When CdCl2-type CdBr2 (R-3m) is calculated with vdW-DF3-opt2, the cell volume (hexagonal axes) is 258.6 Å³ and the number of atoms in the cell is 9.
We ran DFT-LDA on 2H-WTe2 (P63/mmc) and found that its cell volume (Z = 2) is 143.3 Å³.
We ran r2SCAN meta-GGA on orthorhombic CoNiAg₂Al₆ (#38) and found that its cell volume (Z = 2) is 284.3 Å³.
When hexagonal Ga₂AlN₃ (#186) is calculated with r2SCAN meta-GGA, the cell volume is 135.4 Å³ and the number of atoms in the cell is 12.
We ran HSE06 hybrid DFT on orthorhombic Zn₃STe₂ (#24) and found that its cell volume (24 atoms) is 558.9 Å³.
When monoclinic TlV₄O₁₀ (#12) is calculated with r2SCAN meta-GGA, the cell volume is 405.6 Å³ and the number of formula units Z is 2.
When triclinic Co₂PtCu₄ (#1) is calculated with EAM (force field), the cell volume is 81.25 Å³ and the number of atoms in the cell is 7.
We ran r2SCAN meta-GGA on orthorhombic Ca₅YAg₃ (#38) and found that its cell volume (18 atoms) is 537.6 Å³ and its volume per atom is 29.86 Å³.